{"formula": "PH2F3", "sg": "Cmcm", "xc": "PBEsol+D3", "volume [Å³/atom]": 10.3}
{"formula": "C5H8CuO5", "sg": "P21/c", "xc": "r²SCAN+rVV10", "field gradient Vzz (Cu) [×10²¹ V/m²]": -14.4, "field gradient's asymmetry (Cu)": 0.47, "quadrupole coupling size (Cu) [MHz]": 76.6, "highest NQR line (Cu) [MHz]": 39.7}
{"formula": "MoAl3", "sg": "C2/m", "case": "(312) surface, ending in MoAl3 over MoAl3", "xc": "r2SCAN", "surface energy [J/m2]": 1.75}
{"formula": "In3SbSe2", "sg": "Immm", "case": "at 0.5 GPa", "xc": "r2SCAN", "volume [Å³/atom]": 25.9}